Simulation summary

compound, symmetry, case, method, atomic volume [Å³ per atom]
ordered InSiTe1.5S1.5, #8, -, HSE06+D3(BJ), 24.9
W2Nb, Cmcm, -2.4% biaxial strain in the (100) plane, r²SCAN, 16.0